First-principles data

Task: estimate the PBEsol result for hexagonal Ti5Zn (P-6m2) (fixed MgTi5 cell).
Answer: resistivity times mean free path, ρλ (along c) 30.17 10⁻¹⁶ Ω m²